1. CdGeSe4Zn [I-4], +2.4% uniaxial strain along [100], other dimensions held: GGA-PBEsol lowest ω_opt(Γ) (< 0 if imaginary) 62.45 cm-1
2. NaNbSe4Tl2 [I-42m]: PET-MAD-S 1.6 (machine-learned potential) lowest ω_opt(Γ) (< 0 if imaginary) 27.89 cm-1
3. Cd6MgSe3Te4 [R3m]: SevenNet-l3i5+D3(BJ) (machine-learned potential) lowest ω_opt(Γ) (< 0 if imaginary) 15.08 cm-1
4. LuRhPtAu [Pmmm]: HSE lowest ω_opt(Γ) (< 0 if imaginary) 96.45 cm-1
5. Cu3Sn [P63/mmc]: BEEF-vdW lowest ω_opt(Γ) (< 0 if imaginary) 82.68 cm-1
6. CoMnP4 [P2/m]: GGA-PBEsol lowest ω_opt(Γ) (< 0 if imaginary) 183.1 cm-1
7. Ca2Pd2Li [Immm]: GGA-PBEsol lowest ω_opt(Γ) (< 0 if imaginary) 97.56 cm-1, electron-phonon interaction constant lambda 0.140, electron mean free path λ (300 K) 24.43 nm
8. Li2O4SrTi [I-42m]: rigid-ion Morse (force field) lowest ω_opt(Γ) (< 0 if imaginary) 163.5 cm-1
9. HfO3Y2 [I4/mmm]: MACE-MPA-0 (machine-learned potential) lowest ω_opt(Γ) (< 0 if imaginary) 19.87 cm-1
10. IrMo2Pd5 [Amm2], +1.12% shear strain between [100] and [001]: r²SCAN lowest ω_opt(Γ) (< 0 if imaginary) 69.48 cm-1
11. GeLi2MgS2Se2 [C2]: GGA-PBEsol lowest ω_opt(Γ) (< 0 if imaginary) 76.58 cm-1, direction-averaged optical dielectric constant 5.147, orientationally averaged refractive index in the long-wavelength limit 2.269
12. ordered Mg0.5Cd0.5Al2O4 [F-43m]: PET-MAD-S 1.6 (machine-learned potential) lowest ω_opt(Γ) (< 0 if imaginary) 164.9 cm-1, average lattice thermal conductivity at room temperature 11.01 W/(m K), lattice thermal conductivity (κxx + κyy + κzz)/3 at room temperature with one isotope per element 11.18 W/(m K)
13. FePt5Zn4 [P4/mmm]: PET-OMat-S (machine-learned potential) lowest ω_opt(Γ) (< 0 if imaginary) 39.23 cm-1
14. AuKSe2 [P4/mbm], -3% biaxial strain in the (100) plane, other dimensions held: r²SCAN lowest ω_opt(Γ) (< 0 if imaginary) 25.64 cm-1, direction-averaged optical dielectric constant 7.254, orientationally averaged refractive index in the long-wavelength limit 2.693
15. CaInLaSn [F-43m]: HSE lowest ω_opt(Γ) (< 0 if imaginary) 103.8 cm-1
16. Ag8Cu [P-31m]: MEAM (force field) lowest ω_opt(Γ) (< 0 if imaginary) 61.29 cm-1